ZnAl2Te2Se2 in C2 | r2SCAN+rVV10 | ΔE_hull 21 meV/atom | cohesive energy per atom 3.54 eV per atom | density 4.65 g/cc | E_form (SOC) -0.737 eV per atom
Rb2CeNp2S6 in C2/m | r2SCAN+rVV10 | ΔE_hull 25 meV/atom | cohesive energy per atom 5.09 eV per atom | density 4.82 g/cc | E_form (SOC) -1.943 eV per atom
PuClF in P-6m2, hexagonal | r2SCAN | ΔE_hull 26 meV/atom | cohesive energy per atom 4.81 eV per atom | density 8.67 g/cc | E_form (SOC) -2.920 eV per atom
InNaSeS in I212121, orthorhombic | r2SCAN+rVV10 | ΔE_hull 57 meV/atom | cohesive energy per atom 3.40 eV per atom | density 3.77 g/cc